Simulation summary

Calculations on Co₂P (I4/mmm, tetragonal) with PBEsol+DMFT yield a Sommerfeld coefficient γ of 4.713 mJ/(mol K²).
With PBEsol+DMFT, we obtain for Ga₂Mn₂Y₂Si (C2/m, monoclinic) a Sommerfeld coefficient γ of 15.183 mJ/(mol K²).
With PBEsol+DMFT, we obtain for Co₄MoHf₅ (P4/mmm, tetragonal) a Sommerfeld coefficient γ of 42.93 mJ/(mol K²).
Calculations on Ta5CoRu5Pt (Imm2) (+6.75% shear strain between [010] and [001]) with PBEsol+DMFT yield a Sommerfeld coefficient γ of 27.04 mJ/(mol K²).
Calculations on IrTi (Cmmm, orthorhombic) with PBEsol+DMFT yield a Sommerfeld coefficient γ of 3.804 mJ/(mol K²).
With PBEsol+DMFT, we obtain for GaNiBa (P6̄m2, hexagonal) a Sommerfeld coefficient γ of 8.979 mJ/(mol K²).
With PBEsol+DMFT, we obtain for Fe₄NbHf₂Ge₄ (Immm, orthorhombic) a Sommerfeld coefficient γ of 53.49 mJ/(mol K²).
With PBEsol+DMFT, we obtain for the (110) facet of AlPt₂Ti (P4/mmm, tetragonal) (4.0 Å thick film) a Sommerfeld coefficient γ of 10.736 mJ/(mol K²).
Calculations on Al₃CoRu₄ (P4/mmm, tetragonal) with PBEsol+DMFT (remark: not the ground state) yield a Sommerfeld coefficient γ of 46.304 mJ/(mol K²).
Calculations on TiIrCoCu (Pmmm) with PBEsol+DMFT yield a Sommerfeld coefficient γ of 21.740 mJ/(mol K²).
With PBEsol+DMFT, we obtain for TaWV2S8 (Pmm2) (+1.6% biaxial strain in the (010) plane) a Sommerfeld coefficient γ of 32.26 mJ/(mol K²).
Calculations on NiRu₅Si₆ (C2/m, monoclinic) (-2% [010] uniaxial strain) with PBEsol+DMFT yield a Sommerfeld coefficient γ of 18.07 mJ/(mol K²).